DFT results

Formula & Symmetry & System & Method & Result \\
\hline
F₆RbU & R3̄ & - & HSE & net magnetic moment μ 0.12 Bohr magnetons per atom \\
ε-NTi₂ & P4₂/mnm & +1.5% strain along [110], no Poisson relaxation & GGA-PBEsol & N(E) within ~0.2 eV of EF 0.490 states/eV per atom; strain energy 3.546 meV/atom; uniaxial stress (+ tensile, − compressive) 6.109 GPa \\
Pu2Ir5B4 & Fmmm & - & r²SCAN & magnetisation μ0M 0.80 T; spin polarization at EF 70 % \\
Ac₂GeI₂ & P3̄m1 & - & r2SCAN+rVV10 & me* (∥ ab) 0.31 m_e; effective electron mass in the c direction 1.1 m_e \\
As₆HfSc₂Sr₃ & C2/m & - & r2SCAN+rVV10 & average interband ε₂ between 800 and 2500 nm 13 \\
TaW₇ & P4/mmm & - & r²SCAN & theoretical density 18.90 g cm⁻³; decomposition energy (negative if stable) 2 meV/atom; cohesive energy per atom 8.02 eV per atom; total density of states (TDOS) at EF 0.31 per eV per atom \\
CeO₂Sb₂UZn₂ & P4mm & - & r²SCAN & density of states at the Fermi level with spin-orbit coupling 0.09 per eV per atom \\
BeCdP₄Si₂ & I4̄ & valence-band holes & r2SCAN with spin–orbit coupling & Seebeck coefficient at 600 K and a carrier concentration of 1e+18 cm⁻³ 648 μV K⁻¹; Seebeck coefficient at 600 K and a carrier concentration of 1e+19 cm⁻³ 452 μV K⁻¹; Seebeck coefficient at 600 K and a carrier concentration of 1e+20 cm⁻³ 266 μV K⁻¹; Seebeck coefficient at 600 K and a carrier concentration of 1e+21 cm⁻³ 131 μV K⁻¹ \\